* Ba3MnO4 in P-1: r2SCAN+U density ρ 5.84 g/cm3, decomposition energy ΔE_d (compound minus competing phases) 54 meV atom⁻¹
* HfMoSi in P3m1: PBEsol density ρ 9.673 g/cm3, average nearest-neighbor distance ⟨d_NN⟩ 2.528 Å, length of lattice vector a 3.287 Å, lattice parameter c 5.551 Å, ⟨d_NN⟩ (Si site, 6-fold coordination) 2.567 Å
* MnRu in Pnma, No. 62: r2SCAN density ρ 9.62 g/cm3, decomposition energy ΔE_d (compound minus competing phases) 49 meV atom⁻¹, crystal binding energy relative to isolated atoms 4.84 eV per atom, N(E_F) 0.95 per eV per atom
* GaCr4S8 in F-43m, No. 216: r2SCAN density ρ 3.68 g/cm3, decomposition energy ΔE_d (compound minus competing phases) 13 meV atom⁻¹, crystal binding energy relative to isolated atoms 4.06 eV per atom, N(E_F) 0.72 per eV per atom
* Y2Cl3 (yttrium sesquichloride) in C2/m, No. 12: r2SCAN+D4 density ρ 3.65 g/cm3, decomposition energy ΔE_d (compound minus competing phases) -59 meV atom⁻¹
* SrAl2Cl8 (strontium tetrachloroaluminate) in C2/c, No. 15: r2SCAN+rVV10 density ρ 2.26 g/cm3, decomposition energy ΔE_d (compound minus competing phases) -8 meV atom⁻¹, crystal binding energy relative to isolated atoms 3.97 eV per atom
* Li9Sm3Hg4 in C2, No. 5: r2SCAN density ρ 6.67 g/cm3, N(E_F) 0.463 per eV per atom
* IrZn in P-6m2: r2SCAN density ρ 15.46 g/cm3, crystal binding energy relative to isolated atoms 4.52 eV per atom, N(E_F) 0.37 per eV per atom
* Sr2Pd in Pa-3, No. 205: r2SCAN density ρ 4.33 g/cm3, decomposition energy ΔE_d (compound minus competing phases) 32 meV atom⁻¹, crystal binding energy relative to isolated atoms 2.99 eV per atom, N(E_F) 0.37 per eV per atom
* WSe3Br6 in P-3, No. 147: r2SCAN+rVV10 density ρ 4.68 g/cm3, decomposition energy ΔE_d (compound minus competing phases) 46 meV atom⁻¹, crystal binding energy relative to isolated atoms 2.87 eV per atom
* Hg2MoTe2O8 in C2/c: r2SCAN density ρ 5.79 g/cm3, decomposition energy ΔE_d (compound minus competing phases) 61 meV atom⁻¹, crystal binding energy relative to isolated atoms 3.77 eV per atom
* Pb2Fe4O8·H2O in P1, No. 1: r2SCAN+rVV10 density ρ 5.81 g/cm3, decomposition energy ΔE_d (compound minus competing phases) 85 meV atom⁻¹, crystal binding energy relative to isolated atoms 4.73 eV per atom
* SmLuO3 in Cm, No. 8: PBE density ρ 8.70 g/cm3, decomposition energy ΔE_d (compound minus competing phases) 35 meV atom⁻¹
* AgF2 (silver difluoride) in Cmce, No. 64: r2SCAN density ρ 5.79 g/cm3, decomposition energy ΔE_d (compound minus competing phases) -91 meV atom⁻¹, crystal binding energy relative to isolated atoms 2.87 eV per atom [experimental value: AgF2 (orthorhombic, Pbca): density 5.942 g/cm³]
* elpasolite cesium sodium lanthanum chloride: r2SCAN+rVV10 density ρ 3.30 g/cm3, decomposition energy ΔE_d (compound minus competing phases) 17 meV atom⁻¹, crystal binding energy relative to isolated atoms 3.99 eV per atom [experimental value: Cs2NaLaCl6 (elpasolite, Fm-3m): density 3.26 g/cm³ (single crystal, Ce-doped)]
* La2CuTiO6 in P-1: r2SCAN density ρ 6.52 g/cm3, decomposition energy ΔE_d (compound minus competing phases) 21 meV atom⁻¹, crystal binding energy relative to isolated atoms 6.42 eV per atom
* NaLaSb2 in P4/nmm, No. 129: r2SCAN+rVV10 density ρ 5.75 g/cm3, decomposition energy ΔE_d (compound minus competing phases) 32 meV atom⁻¹, crystal binding energy relative to isolated atoms 3.68 eV per atom, N(E_F) 0.21 per eV per atom
* NaPd3O6 in C2/m, No. 12: r2SCAN density ρ 5.19 g/cm3, crystal binding energy relative to isolated atoms 3.73 eV per atom
* W2MoTe6 in P-62m, No. 189: r2SCAN+D4 density ρ 7.95 g/cm3, decomposition energy ΔE_d (compound minus competing phases) 49 meV atom⁻¹
* GaAl2NSb2 in Cm, No. 8: PBEsol density ρ 5.031 g/cm3, average nearest-neighbor distance ⟨d_NN⟩ 2.175 Å, length of lattice vector a 13.13 Å, unit-cell parameter b 3.846 Å, lattice parameter c 5.477 Å, β (conventional cell) 114.6 deg
* Y2FeTe4 in R-3m, No. 166: r2SCAN density ρ 5.53 g/cm3, crystal binding energy relative to isolated atoms 4.21 eV per atom
* MnCuAuAl in F-43m, No. 216: r2SCAN density ρ 9.73 g/cm3, decomposition energy ΔE_d (compound minus competing phases) 42 meV atom⁻¹, crystal binding energy relative to isolated atoms 3.82 eV per atom, N(E_F) 0.34 per eV per atom
* Ca4In5N4 in I4/mmm, No. 139: r2SCAN+rVV10 density ρ 5.42 g/cm3, crystal binding energy relative to isolated atoms 3.83 eV per atom, N(E_F) 0.158 per eV per atom
* Ag3VO4 (silver orthovanadate) in P-43n, No. 218: r2SCAN density ρ 6.41 g/cm3, decomposition energy ΔE_d (compound minus competing phases) 33 meV atom⁻¹, crystal binding energy relative to isolated atoms 4.31 eV per atom